Computed values

r2SCAN predicts that orthorhombic Zr<sub>2</sub>PdZn<sub>3</sub> (space group Fmmm, orthorhombic) has an electronic DOS at the Fermi energy of 0.51 per eV per atom.

r2SCAN predicts that orthorhombic TbCrB<sub>4</sub> (space group Pbam, orthorhombic) has an electronic DOS at the Fermi energy of 0.043 per eV per atom.

r2SCAN gives BaMn2Ga9 (space group P6/mmm) an electronic DOS at the Fermi energy of 0.42 per eV per atom.

r2SCAN gives CaAg3Sb2 (space group Immm) an electronic DOS at the Fermi energy of 0.14 per eV per atom.

r²SCAN+rVV10 predicts that monoclinic AgIrBr<sub>6</sub> (space group C2/m, monoclinic) has an electronic DOS at the Fermi energy of 0.51 per eV per atom.

r2SCAN gives K3LuB24 (space group Amm2) an electronic DOS at the Fermi energy of 0.090 per eV per atom.

r2SCAN gives Y4CoAu (space group P-1) an electronic DOS at the Fermi energy of 0.72 per eV per atom.

r2SCAN gives monoclinic Ca<sub>2</sub>LaScS<sub>4</sub> (space group P2/m, monoclinic) an electronic DOS at the Fermi energy of 0.43 per eV per atom.

r2SCAN predicts that hexagonal CaMgIr (space group P-62m, hexagonal) has an electronic DOS at the Fermi energy of 0.44 per eV per atom.

r2SCAN gives La6Mg23Se (space group Fm-3m) an electronic DOS at the Fermi energy of 0.67 per eV per atom.

r2SCAN gives monoclinic MnPd<sub>6</sub>Ag<sub>3</sub> (space group P2<sub>1</sub>/m, monoclinic) an electronic DOS at the Fermi energy of 0.39 per eV per atom.

r2SCAN predicts that orthorhombic TiRh<sub>2</sub> (space group Pnma, orthorhombic) has an electronic DOS at the Fermi energy of 0.46 per eV per atom.

r2SCAN predicts that monoclinic Sc<sub>2</sub>Ni<sub>6</sub>Si (space group C2/m, monoclinic) has an electronic DOS at the Fermi energy of 0.48 per eV per atom.

r²SCAN+rVV10 predicts that Th6As2P3S (space group C2/m) has an electronic DOS at the Fermi energy of 0.53 per eV per atom.

r2SCAN gives tetragonal La<sub>2</sub>MgPt<sub>3</sub>Zn<sub>4</sub> (space group P-4m2, tetragonal) an electronic DOS at the Fermi energy of 0.51 per eV per atom.

r2SCAN predicts that orthorhombic Mn<sub>3</sub>Pd<sub>4</sub>Pt (space group Cmmm, orthorhombic) has an electronic DOS at the Fermi energy of 0.39 per eV per atom.

r2SCAN predicts that orthorhombic Ni<sub>5</sub>PdZn<sub>6</sub> (space group Cmmm, orthorhombic) has an electronic DOS at the Fermi energy of 0.26 per eV per atom.

r²SCAN+U gives MnAgF5 (space group No. 2) an electronic DOS at the Fermi energy of 0.21 per eV per atom.

r2SCAN predicts that orthorhombic BaCaAu<sub>3</sub> (space group Cmcm, orthorhombic) has an electronic DOS at the Fermi energy of 0.41 per eV per atom.

r2SCAN gives monoclinic Ta<sub>3</sub>As (space group C2/c, monoclinic) an electronic DOS at the Fermi energy of 0.51 per eV per atom.

r2SCAN predicts that orthorhombic Ba<sub>2</sub>Au<sub>5</sub>Ga<sub>3</sub> (space group Ibam, orthorhombic) has an electronic DOS at the Fermi energy of 0.50 per eV per atom.

r2SCAN gives monoclinic PdCu<sub>4</sub>Ge (space group C2/m, monoclinic) an electronic DOS at the Fermi energy of 0.34 per eV per atom.

r2SCAN gives EuAl2Si2 (space group P-3m1) an electronic DOS at the Fermi energy of 0.33 per eV per atom.

r2SCAN gives tetragonal La<sub>2</sub>FeAuC (space group P4/mmm, tetragonal) an electronic DOS at the Fermi energy of 0.56 per eV per atom.

r2SCAN predicts that tetragonal ScTi<sub>4</sub>Pt<sub>5</sub> (space group P4/mmm, tetragonal) has an electronic DOS at the Fermi energy of 0.62 per eV per atom.

r2SCAN predicts that Pr14C14Cl9 (space group Pc) has an electronic DOS at the Fermi energy of 0.28 per eV per atom.

r²SCAN+U gives monoclinic CrRhO<sub>4</sub> (space group P2<sub>1</sub>/c, monoclinic) an electronic DOS at the Fermi energy of 0.15 per eV per atom.

r2SCAN gives tetragonal Ca<sub>2</sub>Ga<sub>3</sub>Al<sub>4</sub>Ge (space group P-4m2, tetragonal) an electronic DOS at the Fermi energy of 0.20 per eV per atom.

r2SCAN gives hexagonal Tb<sub>5</sub>Ge<sub>3</sub>C (space group P6<sub>3</sub>/mcm, hexagonal) an electronic DOS at the Fermi energy of 0.76 per eV per atom.

r²SCAN+rVV10 predicts that monoclinic Cu<sub>2</sub>MnTe<sub>3</sub> (space group P2<sub>1</sub>/m, monoclinic) has an electronic DOS at the Fermi energy of 0.37 per eV per atom.

r2SCAN predicts that tetragonal HfZn<sub>2</sub>Al (space group P4/mmm, tetragonal) has an electronic DOS at the Fermi energy of 0.27 per eV per atom.

r2SCAN gives Ba3In8Al3 (space group C2/m) an electronic DOS at the Fermi energy of 0.41 per eV per atom.